Crystal; Symmetry; Functional; Remark; Result
SrCu2O3; P2/m; PBEsol; doubtful: it relaxed to a cell whose proportions differ from the given one's by over 8%; "volume of the unit cell (Z = 1) 78.48 Å³; volume per atom 13.08 Å³"
hexagonal Hf3Zr3GaBi2; P-62m, no. 189; PBEsol; -; "unit cell volume 195.3 Å³; number of formula units Z 1"
RbFeBeAs2; Pmmn; r2SCAN+rVV10; -; "unit cell volume 428.2 Å³; number of formula units Z 4; volume per atom 21.41 Å³"
hexagonal zinc selenide; -; Stillinger-Weber (force field); -; "cell volume V 91.09 Å³; number of atoms in the cell 4"